{"compound": "Fm-3m Ar(110)/F-43m GaN(110) interface", "method": "r2SCAN+rVV10", "work of separation per unit area [J m⁻²]": 0.130, "d_min (film–substrate) [Å]": 2.89, "interfacial dipole [eV]": -0.471}